- LaRuSi2 [P21/m]: r2SCAN cell volume (Z = 2) 153.1 Å³
- LaCuS2 [Pmma]: MS0 cell volume 198.6 Å³, number of formula units Z 2
- silver orthovanadate [I-42m]: MACE-MPA-0+D3(BJ) (machine-learned potential) cell volume (Z = 2) 250.4 Å³, volume per atom 15.65 Å³
- LaAgZn2 [Fm-3m]: rSCAN cell volume 330.8 Å³, number of atoms in the cell 16
- In2Al2AsP3 [P3m1]: LC-ωPBE cell volume 181.7 Å³, number of atoms in the cell 8
- SrCaScRuO6 [R3]: PBE cell volume (hexagonal axes) 380.2 Å³, number of atoms in the cell 30
- LiZnGeTaN4 [I-4]: r2SCAN cell volume (16 atoms) 191.2 Å³
- TiV2Ta3Ge3 [Amm2]: PBEsol cell volume (Z = 2) 276.0 Å³
- Sc6O [P-31m]: r2SCAN+D3(BJ)-ATM cell volume 144.9 Å³, number of atoms in the cell 7, volume per atom 20.71 Å³
- TcAg2Zn [P-3m1]: r2SCAN cell volume 1247 Å³, number of formula units Z 20
- CaZnAl2GeTe3 [P21]: HSE06 cell volume (16 atoms) 491.5 Å³
- ReMn2Os5 [Amm2]: r2SCAN cell volume 218.4 Å³, number of atoms in the cell 16
- KRbMn2O3 [R-3m]: CHGNet 0.3.0 (machine-learned potential) (remark: not the ground state) cell volume (hexagonal axes) 564.1 Å³, number of atoms in the cell 21
- HfNb3C4 [Cmmm]: r2SCAN cell volume (Z = 2) 184.3 Å³, volume per atom 11.52 Å³
- MgZrNi [P-62m]: r2SCAN cell volume 155.1 Å³, number of formula units Z 3
- Cu2Al3 [Immm]: EAM (force field) cell volume 132.7 Å³, number of formula units Z 2